First-principles data

compound, space group, method, result, experiment
Al5Cu, "P4/mmm, No. 123", r2SCAN, average volume of copper atoms by Bader partitioning 17.5 Å3; average volume of aluminum atoms by Bader partitioning 14.5 Å3, -
thortveitite-type O7Si2Y2, -, r2SCAN, pressure derivative of the highest mode frequency 4.8 cm-1/GPa; mode Grüneisen parameter γ of the highest optical phonon 0.64; minimum mode Grüneisen parameter for frequencies at or above 50 cm-1 -2.3; bulk modulus 145 GPa, "O7Si2Y2 (γ, P21/c): bulk modulus = 112 GPa (ceramic)"